Calculated properties

Calculations on VSbO$_5$ [#15] with r2SCAN meta-GGA yield a S$_{vib}$(50 K) of 9.8 J/(mol K), a S$_{vib}$(100 K) of 32.9 J/(mol K), a S$_{vib}$(200 K) of 84.0 J/(mol K), a S$_{vib}$(298 K) of 128.8 J/(mol K), a S$_{vib}$(600 K) of 228.2 J/(mol K) and a S$_{vib}$(1000 K) of 311.5 J/(mol K).
With r2SCAN meta-GGA, we obtain for MgSn(BO3)2 [R-3] a S$_{vib}$(50 K) of 4 J/(mol K), a S$_{vib}$(100 K) of 21 J/(mol K), a S$_{vib}$(200 K) of 75 J/(mol K), a S$_{vib}$(298 K) of 127 J/(mol K), a S$_{vib}$(600 K) of 255 J/(mol K) and a S$_{vib}$(1000 K) of 369 J/(mol K).